Calculations on interstitial O in NaRhZrO4 (Imma) with r2SCAN with HSE06 band edges yield an unpaired-spin count for q = 0 of 0.00, an unpaired-spin count for q = -1 of 1 and an unpaired-spin count for q = -2 of 0.00.

Calculations on interstitial Se in BaB2Se4 (Cccm) with r2SCAN+rVV10 with HSE06 band edges yield an unpaired-spin count for q = +2 of 0.00, an unpaired-spin count for q = 0 of 0.00 and an unpaired-spin count for q = -1 of 1.

Calculations on Li on Ca's site in SrCa3O4 (Pm-3m) with r2SCAN with HSE06 band edges (remark: further charges may be stable) yield an unpaired-spin count for q = 0 of 1 and an unpaired-spin count for q = -1 of 0.00.

With r2SCAN with HSE06 band edges, we obtain for an O vacancy in monoclinic KAu(IO$_3$)$_4$ (C2, No. 5) (Wyckoff position 4c at (0.03, 0.43, 0.2)) (remark: further charges may be stable) an unpaired-spin count for q = +2 of 0.00, an unpaired-spin count for q = +1 of 1 and an unpaired-spin count for q = 0 of 0.00.